Simulation summary

We ran GAM on ordered Hg0.8Zn0.2Se0.4Te0.6 in No. 160 (-3% biaxial strain in (11-20), no Poisson relaxation) and found that its minimum optical phonon frequency ω_min at the Γ point (imaginary modes negative) is 14.80 cm^-1.